Simulation summary

We ran GGA-PBEsol on CsSc4FeIrTe2 in P4/mmm and found that its volume of the conventional unit cell is 227.2 Å³, its number of atoms in the cell is 9 and its volume per atom is 25.25 Å³. When Mg2As2O7 in #14 is calculated with r2SCAN meta-GGA, the volume of the unit cell is 499.0 Å³ and the number of formula units Z is 4. We ran PET-OMat-S (machine-learned potential) on LiYAuTl in F-43m and found that its cell volume is 330.8 Å³, its number of formula units Z is 4 and its volume per atom is 20.67 Å³. When HfAl5 in #65 is calculated with r2SCAN meta-GGA, the cell volume (12 atoms) is 200.0 Å³. When Si2Ge3C in #44 is calculated with HSE06 hybrid DFT, the unit cell volume (Z = 2) is 213.9 Å³. When Hf5NbCN5 in #156 is calculated with PET-OMat-S (machine-learned potential), the unit-cell volume is 140.5 Å³ and the number of atoms in the cell is 12. We ran r2SCAN meta-GGA on NpAl2 in Fd-3m and found that its unit cell volume is 485.0 Å³ and its number of formula units Z is 8. When LaTlO3 in #194 is calculated with r2SCAN meta-GGA, the cell volume V is 165.4 Å³ and the number of formula units Z is 2. When hexagonal LaBr3 is calculated with SCAN, the volume of the unit cell is 252.5 Å³ and the number of atoms in the cell is 8. We ran r2SCAN meta-GGA on Ba5Sn3 in #140 and found that its unit cell volume is 1413 Å³ and its number of atoms in the cell is 32. When Al2TeSe in #160 is calculated with MACE-MPA-0+D3(BJ) (machine-learned potential), the unit cell volume (hexagonal axes) is 326.7 Å³ and the number of formula units Z is 3. We ran GGA-PBEsol on La2SbO2 in #139 and found that its cell volume (10 atoms) is 222.6 Å³ and its volume per atom is 22.26 Å³. When demicheleite-(Cl) (BiSCl) is calculated with PBE+D3(BJ), the unit cell volume (12 atoms) is 302.5 Å³. We ran r²SCAN+rVV10 on Be5Te4Se in #82 and found that its unit cell volume (20 atoms) is 425.0 Å³. We ran HSE06 hybrid DFT on BaCu2Si in R3m and found that its cell volume V (hexagonal axes, Z = 3) is 265.6 Å³. We ran r2SCAN meta-GGA on TaGeAs in #62 and found that its cell volume (12 atoms) is 203.5 Å³.